First-principles data

We ran r2SCAN meta-GGA on CaMg2Au2Ga2 [R-3m] and found that its reflectance trough wavelength is 510 nm and its reflectivity at the dip wavelength is 40 %.
We ran r2SCAN meta-GGA on Mg3In3Sn2 [Pmmm] and found that its reflectance trough wavelength is 600 nm and its reflectivity at the dip wavelength is 80 %.
We ran r2SCAN meta-GGA on TiVCo [Amm2, #38] and found that its reflectance trough wavelength is 460 nm and its reflectivity at the dip wavelength is 57 %.
When PdPt4InGe [P4/mmm, #123] is calculated with r2SCAN meta-GGA, the reflectance trough wavelength is 560 nm and the reflectivity at the dip wavelength is 58 %.